TaOs2B (Pnma) by PBE → cell volume per atom 13.0 A^3/atom
Lu2InN3 (P-3m1) by PBE → cell volume per atom 13.4 A^3/atom
Cs2TlAsBr6 (Fm-3m) by r2SCAN → cell volume per atom 38.0 A^3/atom
Li2FeCrO4 (R-3m) by r2SCAN+U → cell volume per atom 8.9 A^3/atom